[r2SCAN+U+rVV10] Br₄CoLiNa (I4̄): nearest-neighbour Co–Br distance = 2.43 Å, nearest-neighbour Li–Br distance = 2.51 Å, nearest-neighbour Na–Br distance = 2.84 Å
[r2SCAN with HSE06 band edges] Al₇N₈Y (Cm), antisite Al on the Y sublattice, at the defect's most favorable μ limit (remark: Its formation energy is below zero at every Fermi level, so either the crystal takes up this defect in bulk, or a competing phase that would limit it isn't listed): formation energy E_f of the defect with charge 0 for a Fermi level at the top of the valence band = -2.54 eV